Calculated properties

crystal, space group, case, method, remark, result
monoclinic SrCuInS3, P21/m, conduction electrons, r²SCAN + SOC, "The undoped crystal's own electrons and holes change the coefficient by 10 μV/K or more up to 10¹⁸ per cm³ at 900 K, and the second set's often at heavier doping and lower temperature too. Those values hang on the gap, and on giving electrons and holes the same relaxation time. r2SCAN usually makes a gap too narrow. HSE06 gives these bands a gap of 1.67 eV", maximum S²σ/τ at room temperature 6.1 ×10¹⁰ W/(m K² s); maximum S²σ/τ at 600 K 20 ×10¹⁰ W/(m K² s); maximum S²σ/τ at 900 K 32 ×10¹⁰ W/(m K² s)
monoclinic Na2MnGa2O6, C2/m, -, r²SCAN+U shifted to the HSE06 gap, -, "index of refraction at 589 nm for light polarized perpendicular to the ab-plane 1.86; n (E ∥ a, λ = 589 nm) 2.06; index of refraction along b at a wavelength of 589 nm 2.08"
B2 ScAl, Pm-3m, -, DFT (r2SCAN), -, E_form -0.5 eV atom⁻¹
orthorhombic V3GaC, Cmcm, -, DFT (r2SCAN), -, electrical resistivity along the a axis at room temperature 61 μΩ·cm; electrical resistivity along the b axis at room temperature 120 μΩ·cm; electrical resistivity along the c axis at room temperature 59 μΩ·cm
tetragonal La2MnIr4As3, P-4m2, -, DFT (r2SCAN), -, d ln M/d ln V 0.77; bulk modulus (K) 161 GPa
trigonal CuAuSn2, P-3m1, -, DFT (r2SCAN), -, bulk elastic modulus 89 GPa
monoclinic Ag5Au4Sn, C2/m, -, DFT (r2SCAN), -, mean net atomic charge of Ag from Bader analysis 0.11 e; mean net atomic charge of Au from Bader analysis -0.27 e; mean net atomic charge of Sn from Bader analysis 0.51 e
tetragonal ZnBeSi2N4, I-4, holes, r²SCAN + SOC, -, maximum S²σ/τ at room temperature 23 ×10¹⁰ W/(m K² s); maximum S²σ/τ at 600 K 55 ×10¹⁰ W/(m K² s); maximum S²σ/τ at 900 K 69 ×10¹⁰ W/(m K² s)
tetragonal CrPt5P, P4/mmm, ferromagnetic (110) sheets with alternating magnetization, PBEsol+SOC, -, magnetic moment 0.0 μ_B/atom
cubic Hf6Pd7Al16, Fm-3m, (1 1 0) facet, DFT (r2SCAN), -, specific surface energy 1.8 J/m²
Na3CrV3S8, R3m, -, DFT (r2SCAN), -, mean net atomic charge of Na from Bader analysis 0.86 e; mean net atomic charge of Cr from Bader analysis 1.39 e; mean net atomic charge of V from Bader analysis 1.58 e; mean net atomic charge of S from Bader analysis -1.09 e
orthorhombic LaPdIn2Si, Imm2, -, DFT-PBEsol, -, DOS within ~0.2 eV of E_F 0.260 states/eV per atom; G_H 38.90 GPa; aggregate Young's modulus Y (VRH) 101.7 GPa; ν_H 0.307; polycrystalline longitudinal sound velocity 4.239 km/s; transverse acoustic velocity v_T in polycrystalline form 2.238 km/s
orthorhombic Y3MnB7, Cmcm, "(0 1 0) facet, top layer 2 B, then 2 Y and, on the other side, top layer 2 B, then Y", DFT (r2SCAN), -, mean surface energy γ 1.85 J/m²; azimuthally averaged mean surface stress (tensile > 0) 3.4 N/m
tetragonal La4Ag, I4/m, -, DFT (r2SCAN), -, plasma frequency 2.96 eV; root-mean-square Fermi velocity 3.17 ×10⁵ m/s; bulk resistivity × electron mean free path 19.4 ×10⁻¹⁶ Ω m²; smallest intraband plasma frequency 2.89 eV; largest principal plasma frequency 3.09 eV; resistivity × MFP along the best axis 17.2 ×10⁻¹⁶ Ω m²
orthorhombic Co5Rh, Amm2, -, DFT (r2SCAN), -, plasma frequency 5.71 eV; root-mean-square Fermi velocity 4.35 ×10⁵ m/s; bulk resistivity × electron mean free path 8.34 ×10⁻¹⁶ Ω m²; smallest intraband plasma frequency 5.41 eV; largest principal plasma frequency 6.16 eV; resistivity × MFP along the best axis 6.93 ×10⁻¹⁶ Ω m²
marcasite-type ruthenium diantimonide, -, "vacancy on the Sb sublattice, at the allowed chemical potentials that minimize its formation energy", r²SCAN with HSE06 band edges, further charges may be stable, formation energy E_f of the defect with charge -1 for a Fermi level at the top of the valence band 3.36 eV
SrGaSn3, C2/m, -, DFT (r2SCAN), -, (ρλ)_max (worst transport axis) 55.6 ×10⁻¹⁶ Ω m²
Cr8Al3B, P422, -, PBEsol+DMFT, -, largest persistent d-electron local moment in the paramagnet 0.347 Bohr magnetons; largest unscreened (instantaneous) d-shell local moment 2.048 Bohr magnetons; QP mass enhancement 1.389
rhombohedral ZnAl2C, R-3m, -, MS2, -, DOS within ~0.2 eV of E_F 0.240 states/eV per atom; average v_F 5.734 10⁵ m/s
triclinic LiTeBr4, P-1, -, hybrid DFT (HSE06), -, theoretical energy band gap 2.2 eV
tetragonal Pb2ZrTiO6(110) [perovskite (100)]/tetragonal PbTiO3(100) heterojunction, -, -, r²SCAN+rVV10 with HSE06 band edges, -, VBM of Pb2ZrTiO6 relative to PbTiO3 0.01 eV
Y2PtTe, R3m, -, r²SCAN+SOC, -, DOS within ~0.2 eV of E_F 0.304 states/eV per atom; average v_F 3.265 10⁵ m/s
cubic Li4VF7, F-43m, -, r²SCAN+U, -, E_form -3.2 eV atom⁻¹
rhombohedral AgAsO3, R-3, -, DFT (r2SCAN), -, E_form -1.0 eV atom⁻¹
orthorhombic CaZn4, Cmcm, -, DFT (r2SCAN), -, ε_1 at 633 nm -18; imaginary part of the dielectric constant at a wavelength of 633 nm 15
rhombohedral Y8Sb3Te4S, R-3m, -, r²SCAN+rVV10, -, E_form -1.6 eV atom⁻¹
orthorhombic Cs2AgI, Cmcm, -, r²SCAN+rVV10, -, Ag 4d partial density of states at the Fermi level per eV per Ag atom 0.003; I 5p partial density of states at the Fermi level per eV per I atom 0.009
rhombohedral Pb4CdS2Se3, R-3m, -, hybrid DFT (HSE06), -, θ_D from the mean sound velocity 193.9 K
Mg2HfZr2, I4/mmm, -, "Eliashberg theory (on r²SCAN's linear response, with PBEsol's spin-orbit correction)", -, "electronic heat capacity coefficient calculated with r2SCAN, after any correction for spin-orbit interaction 9.95 mJ/(mol K²); superconducting transition temperature from anisotropic Eliashberg theory in r2SCAN, including any correction for spin-orbit coupling 0.1 K; electron-phonon coupling parameter λ_el-ph 0.35; T_c (isotropic Migdal–Eliashberg) 0.0 K; λ × mean-squared phonon energy from r2SCAN (SOC correction included, if any) 96 meV²; ω_log (r2SCAN, with any SOC correction) 14.0 meV"
rhombohedral KCeS2, R-3m, -, r²SCAN+rVV10, -, valence band edge splitting ΔE_v between spin channels 2.09 eV; energy of the other spin channel's band edge above the conduction band minimum 0.17 eV
Mg4Al3, P63/m, -, DFT (r2SCAN), -, R(450 nm) 88 %; R(550 nm) 88 %; R(633 nm) 88 %; R(650 nm) 89 %
cubic KNa2P, Fm-3m, -, DFT (r2SCAN), -, reciprocal of the direction-averaged inverse hole effective mass 0.428 m_0